With r²SCAN with HSE06 band edges, we obtain for a K-on-Ba substitution in pabstite (BaSnSi3O9) (remark: further charges may be stable) a 0–0 transition energy for electron capture starting from charge state 0 of 4.41 eV, a relaxation energy for electron capture in charge state 0 of 1.32 eV, a mean phonon energy Eph for capture of an electron by the 0 charge state of 75 meV, a Huang–Rhys factor (lower bound) for electron capture in the 0 charge state of 17.6, a classical electron capture barrier for charge state 0 of 1.81 eV and an Eem (radiative e⁻ capture, initial charge 0) of 3.09 eV. With r²SCAN with HSE06 band edges, we obtain for Y on Ge's site in pyrochlore Y2Ge2O7 (Fd-3m) (remark: further charges may be stable) a 0–0 transition energy for electron capture starting from charge state 0 of 3.91 eV, a relaxation energy for electron capture in charge state 0 of 1.21 eV, a mean phonon energy Eph for capture of an electron by the 0 charge state of 64 meV, a Huang–Rhys factor (lower bound) for electron capture in the 0 charge state of 18.9, a classical electron capture barrier for charge state 0 of 1.50 eV and an Eem (radiative e⁻ capture, initial charge 0) of 2.70 eV. With r²SCAN+rVV10 with HSE06 band edges, we obtain for a missing Se atom in ZnIn2TeSe3 (P1) (crystallographic site 1a located at 0.65, 0.62, 0.75) (remark: further charges may be stable) a 0–0 transition energy for electron capture starting from charge state +2 of 1.09 eV, a mean phonon energy Eph for capture of an electron by the +2 charge state of 8 meV, a Huang–Rhys factor (lower bound) for electron capture in the +2 charge state of 120.1 and a classical electron capture barrier for charge state +2 of 0.00 eV. With HSE06, we obtain for a Li-on-Mg substitution in MgZnO2 (Pmc21) (remark: further charges may be stable) a 0–0 transition energy for electron capture starting from charge state 0 of 3.10 eV, a mean phonon energy Eph for capture of an electron by the 0 charge state of 53 meV and an Eem (radiative e⁻ capture, initial charge 0) of 2.15 eV. Calculations on Ni on Cu's site in CuInSiS4 (I-4) with r²SCAN with HSE06 band edges yield a 0–0 transition energy for electron capture starting from charge state +1 of 1.65 eV, a relaxation energy for electron capture in charge state +1 of 0.24 eV, a mean phonon energy Eph for capture of an electron by the +1 charge state of 37 meV, a Huang–Rhys factor (lower bound) for electron capture in the +1 charge state of 6.6, a classical electron capture barrier for charge state +1 of 2.07 eV and an Eem (radiative e⁻ capture, initial charge +1) of 1.41 eV. Calculations on a F-on-O substitution in Li2Mg2(SO4)3 (Pbcn) (on the 8d position, fractional coordinates 0.06, 0.45, 0.64) with r²SCAN with HSE06 band edges yield a 0–0 transition energy for electron capture starting from charge state 0 of 3.89 eV, a relaxation energy for electron capture in charge state 0 of 2.16 eV, a mean phonon energy Eph for capture of an electron by the 0 charge state of 84 meV, a Huang–Rhys factor (lower bound) for electron capture in the 0 charge state of 25.7, a classical electron capture barrier for charge state 0 of 0.34 eV and an Eem (radiative e⁻ capture, initial charge 0) of 1.73 eV. With r²SCAN with HSE06 band edges, we obtain for a Ga-on-Ge substitution in alpha-cristobalite germania a 0–0 transition energy for electron capture starting from charge state 0 of 3.06 eV, a relaxation energy for electron capture in charge state 0 of 1.24 eV, a mean phonon energy Eph for capture of an electron by the 0 charge state of 57 meV, a Huang–Rhys factor (lower bound) for electron capture in the 0 charge state of 21.6, a classical electron capture barrier for charge state 0 of 0.67 eV and an Eem (radiative e⁻ capture, initial charge 0) of 1.82 eV. Calculations on N on O's site in Mg2CdZnO4 (I-42m) with r²SCAN with HSE06 band edges yield a ZPL position for hole capture by a center of charge -1 of 2.20 eV, a relaxation energy for hole capture in charge state -1 of 0.58 eV, an average phonon energy for hole capture in charge state -1 of 54 meV, a lower bound on the HR factor for hole capture at charge -1 of 10.8, a classical barrier for nonradiative hole capture in charge state -1 of 1.12 eV and a photoluminescence peak energy for radiative recombination of a valence-band hole with the defect in charge state -1 of 1.62 eV. With r²SCAN with HSE06 band edges, we obtain for a H interstitial in CaIn2F8 (C2/m) a ZPL position for hole capture by a center of charge 0 of 5.40 eV, a relaxation energy for hole capture in charge state 0 of 2.12 eV, an average phonon energy for hole capture in charge state 0 of 51 meV, a lower bound on the HR factor for hole capture at charge 0 of 41.3, a classical barrier for nonradiative hole capture in charge state 0 of 1.27 eV and a photoluminescence peak energy for radiative recombination of a valence-band hole with the defect in charge state 0 of 3.28 eV. With r²SCAN with HSE06 band edges, we obtain for W on Sb's site in K2AgSb3O9 (Pn-3) (remark: further charges may be stable) a ZPL position for hole capture by a center of charge 0 of 2.28 eV, a relaxation energy for hole capture in charge state 0 of 0.75 eV, an average phonon energy for hole capture in charge state 0 of 82 meV, a lower bound on the HR factor for hole capture at charge 0 of 9.1, a classical barrier for nonradiative hole capture in charge state 0 of 0.78 eV and a photoluminescence peak energy for radiative recombination of a valence-band hole with the defect in charge state 0 of 1.53 eV. With r²SCAN with HSE06 band edges, we obtain for Sn on the Zn site in CZTSe (Cu2ZnSnSe4) (I-42m) (remark: further charges may be stable) a ZPL position for hole capture by a center of charge +1 of 0.35 eV, a relaxation energy for hole capture in charge state +1 of 0.21 eV, an average phonon energy for hole capture in charge state +1 of 19 meV, a lower bound on the HR factor for hole capture at charge +1 of 11.4 and a classical barrier for nonradiative hole capture in charge state +1 of 0.02 eV. Calculations on a missing Se atom in RbAgSe4 (P212121) (crystallographic site 4a located at 0.13, 0.68, 0.62) with r²SCAN+rVV10 with HSE06 band edges (remark: further charges may be stable) yield a ZPL position for hole capture by a center of charge -1 of 1.48 eV, a relaxation energy for hole capture in charge state -1 of 0.81 eV, an average phonon energy for hole capture in charge state -1 of 9 meV, a lower bound on the HR factor for hole capture at charge -1 of 94.6, a classical barrier for nonradiative hole capture in charge state -1 of 0.14 eV and a photoluminescence peak energy for radiative recombination of a valence-band hole with the defect in charge state -1 of 0.67 eV. Calculations on a Mo interstitial in Si2(CN2)N2 (Aea2) with HSE06 yield a 0–0 transition energy for electron capture starting from charge state +1 of 3.62 eV, a relaxation energy for electron capture in charge state +1 of 1.05 eV, a mean phonon energy Eph for capture of an electron by the +1 charge state of 75 meV, a Huang–Rhys factor (lower bound) for electron capture in the +1 charge state of 14.0, a classical electron capture barrier for charge state +1 of 1.58 eV and an Eem (radiative e⁻ capture, initial charge +1) of 2.57 eV. With r²SCAN with HSE06 band edges, we obtain for S vacancy in Ag2AlBS4 (I-4) (remark: further charges may be stable) a 0–0 transition energy for electron capture starting from charge state +2 of 2.07 eV, a relaxation energy for electron capture in charge state +2 of 1.03 eV, a mean phonon energy Eph for capture of an electron by the +2 charge state of 14 meV, a classical electron capture barrier for charge state +2 of 0.27 eV, an Eem (radiative e⁻ capture, initial charge +2) of 1.04 eV and a luminescence band width at room temperature for capture of an electron by the defect with charge +2 of 0.55 eV. With r²SCAN with HSE06 band edges, we obtain for a H interstitial in gurimite (barium orthovanadate) (remark: further charges may be stable) a ZPL position for hole capture by a center of charge 0 of 4.08 eV, a relaxation energy for hole capture in charge state 0 of 1.12 eV, an average phonon energy for hole capture in charge state 0 of 79 meV, a lower bound on the HR factor for hole capture at charge 0 of 14.2, a classical barrier for nonradiative hole capture in charge state 0 of 1.96 eV and a photoluminescence peak energy for radiative recombination of a valence-band hole with the defect in charge state 0 of 2.96 eV. Calculations on an O-on-F substitution in CdPdF6 (R-3) with r²SCAN with HSE06 band edges yield a ZPL position for hole capture by a center of charge -1 of 3.32 eV, a relaxation energy for hole capture in charge state -1 of 0.87 eV, an average phonon energy for hole capture in charge state -1 of 29 meV, a lower bound on the HR factor for hole capture at charge -1 of 30.2, a classical barrier for nonradiative hole capture in charge state -1 of 1.72 eV and a photoluminescence peak energy for radiative recombination of a valence-band hole with the defect in charge state -1 of 2.45 eV. Calculations on a Fe-on-Hf substitution in Ba2HfTiO6 (P4mm) with r²SCAN with HSE06 band edges yield a 0–0 transition energy for electron capture starting from charge state 0 of 2.85 eV, a relaxation energy for electron capture in charge state 0 of 1.39 eV, a mean phonon energy Eph for capture of an electron by the 0 charge state of 65 meV and a Huang–Rhys factor (lower bound) for electron capture in the 0 charge state of 21.6. Calculations on interstitial Br in SrThBr6 (Pmma) with r²SCAN+rVV10 with HSE06 band edges yield a ZPL position for hole capture by a center of charge -1 of 2.20 eV, a relaxation energy for hole capture in charge state -1 of 0.73 eV, an average phonon energy for hole capture in charge state -1 of 16 meV, a lower bound on the HR factor for hole capture at charge -1 of 46.4, a classical barrier for nonradiative hole capture in charge state -1 of 0.75 eV and a photoluminescence peak energy for radiative recombination of a valence-band hole with the defect in charge state -1 of 1.47 eV. With r²SCAN+rVV10 with HSE06 band edges, we obtain for a P-on-S substitution in BaTeS3 (Pnma) (on the 8d position, fractional coordinates 0.12, 0.51, 0.84) a 0–0 transition energy for electron capture starting from charge state 0 of 1.26 eV, a relaxation energy for electron capture in charge state 0 of 0.46 eV, a mean phonon energy Eph for capture of an electron by the 0 charge state of 24 meV, a Huang–Rhys factor (lower bound) for electron capture in the 0 charge state of 18.9, a classical electron capture barrier for charge state 0 of 0.36 eV and an Eem (radiative e⁻ capture, initial charge 0) of 0.81 eV. Calculations on Sb on the Al site in Al4SbAs3 (P-43m) with r²SCAN+rVV10 with HSE06 band edges yield a 0–0 transition energy for electron capture starting from charge state +2 of 0.74 eV, a relaxation energy for electron capture in charge state +2 of 0.24 eV, a mean phonon energy Eph for capture of an electron by the +2 charge state of 25 meV, a Huang–Rhys factor (lower bound) for electron capture in the +2 charge state of 9.7, a classical electron capture barrier for charge state +2 of 0.26 eV and an Eem (radiative e⁻ capture, initial charge +2) of 0.50 eV. Calculations on a Li-on-Cd substitution in CdGaON (Pca21) with r²SCAN with HSE06 band edges yield a 0–0 transition energy for electron capture starting from charge state 0 of 0.83 eV, a mean phonon energy Eph for capture of an electron by the 0 charge state of 49 meV and a classical electron capture barrier for charge state 0 of 0.01 eV. Calculations on an As-on-Si substitution in cadmium silicon phosphide chalcopyrite with HSE06 yield a ZPL position for hole capture by a center of charge 0 of 1.57 eV, a relaxation energy for hole capture in charge state 0 of 0.24 eV, an average phonon energy for hole capture in charge state 0 of 40 meV, a lower bound on the HR factor for hole capture at charge 0 of 6.0, a classical barrier for nonradiative hole capture in charge state 0 of 1.89 eV and a photoluminescence peak energy for radiative recombination of a valence-band hole with the defect in charge state 0 of 1.33 eV. With r²SCAN+rVV10 with HSE06 band edges, we obtain for a missing Sc atom in scandium iodide (ScI3) (R-3) a 0–0 transition energy for electron capture starting from charge state -2 of 1.13 eV, a relaxation energy for electron capture in charge state -2 of 0.78 eV, a mean phonon energy Eph for capture of an electron by the -2 charge state of 16 meV, a Huang–Rhys factor (lower bound) for electron capture in the -2 charge state of 48.8 and a classical electron capture barrier for charge state -2 of 0.04 eV. Calculations on an O-on-F substitution in K2LiGaF6 (Fm-3m) with r²SCAN with HSE06 band edges yield a ZPL position for hole capture by a center of charge -1 of 4.59 eV, a relaxation energy for hole capture in charge state -1 of 1.72 eV, an average phonon energy for hole capture in charge state -1 of 54 meV, a lower bound on the HR factor for hole capture at charge -1 of 31.8, a classical barrier for nonradiative hole capture in charge state -1 of 1.20 eV and a photoluminescence peak energy for radiative recombination of a valence-band hole with the defect in charge state -1 of 2.88 eV. With r²SCAN with HSE06 band edges, we obtain for Mg on Ga's site in Zn3GaAlSe6 (R3) (remark: further charges may be stable) a 0–0 transition energy for electron capture starting from charge state 0 of 2.02 eV, a relaxation energy for electron capture in charge state 0 of 0.44 eV, a mean phonon energy Eph for capture of an electron by the 0 charge state of 21 meV, a Huang–Rhys factor (lower bound) for electron capture in the 0 charge state of 21.0, a classical electron capture barrier for charge state 0 of 1.42 eV and an Eem (radiative e⁻ capture, initial charge 0) of 1.58 eV. Calculations on interstitial S in RbNaS (P4/nmm) with r²SCAN+rVV10 with HSE06 band edges yield a ZPL position for hole capture by a center of charge -2 of 3.16 eV, a relaxation energy for hole capture in charge state -2 of 1.49 eV, an average phonon energy for hole capture in charge state -2 of 10 meV, a lower bound on the HR factor for hole capture at charge -2 of 142.2, a classical barrier for nonradiative hole capture in charge state -2 of 0.47 eV and a photoluminescence peak energy for radiative recombination of a valence-band hole with the defect in charge state -2 of 1.67 eV. With r²SCAN with HSE06 band edges, we obtain for Cu on Mg's site in Mg3As2 (Ia-3) (remark: further charges may be stable) a 0–0 transition energy for electron capture starting from charge state 0 of 1.25 eV, a relaxation energy for electron capture in charge state 0 of 0.20 eV, a mean phonon energy Eph for capture of an electron by the 0 charge state of 32 meV, a Huang–Rhys factor (lower bound) for electron capture in the 0 charge state of 6.5, a classical electron capture barrier for charge state 0 of 1.34 eV and an Eem (radiative e⁻ capture, initial charge 0) of 1.05 eV. With r²SCAN+rVV10 with HSE06 band edges, we obtain for interstitial Sb in AlSb (F-43m) (remark: further charges may be stable) a 0–0 transition energy for electron capture starting from charge state 0 of 0.90 eV, a relaxation energy for electron capture in charge state 0 of 0.13 eV, a mean phonon energy Eph for capture of an electron by the 0 charge state of 31 meV, a Huang–Rhys factor (lower bound) for electron capture in the 0 charge state of 4.2, a classical electron capture barrier for charge state 0 of 1.13 eV and an Eem (radiative e⁻ capture, initial charge 0) of 0.77 eV. Calculations on a H interstitial in chalcopyrite BeGeP2 with r²SCAN with HSE06 band edges yield a ZPL position for hole capture by a center of charge -1 of 1.12 eV, a relaxation energy for hole capture in charge state -1 of 0.43 eV, an average phonon energy for hole capture in charge state -1 of 35 meV, a lower bound on the HR factor for hole capture at charge -1 of 12.2, a classical barrier for nonradiative hole capture in charge state -1 of 0.28 eV and a photoluminescence peak energy for radiative recombination of a valence-band hole with the defect in charge state -1 of 0.69 eV. Calculations on a B-on-N substitution in aluminum nitride (AlN) with HSE06 yield a ZPL position for hole capture by a center of charge -1 of 2.87 eV, a relaxation energy for hole capture in charge state -1 of 0.77 eV, an average phonon energy for hole capture in charge state -1 of 74 meV, a lower bound on the HR factor for hole capture at charge -1 of 10.4, a classical barrier for nonradiative hole capture in charge state -1 of 1.41 eV and a photoluminescence peak energy for radiative recombination of a valence-band hole with the defect in charge state -1 of 2.09 eV. Calculations on Li on the Pb site in octalithium plumbate (Li8PbO6) (R-3) with r²SCAN with HSE06 band edges yield a 0–0 transition energy for electron capture starting from charge state -2 of 1.41 eV, a relaxation energy for electron capture in charge state -2 of 1.10 eV, a mean phonon energy Eph for capture of an electron by the -2 charge state of 68 meV, a Huang–Rhys factor (lower bound) for electron capture in the -2 charge state of 16.1 and a classical electron capture barrier for charge state -2 of 0.02 eV. Calculations on a missing Se atom in As2SeS2 (P21/c) with r²SCAN+rVV10 with HSE06 band edges (remark: further charges may be stable) yield a 0–0 transition energy for electron capture starting from charge state +2 of 1.06 eV and a classical electron capture barrier for charge state +2 of 0.02 eV.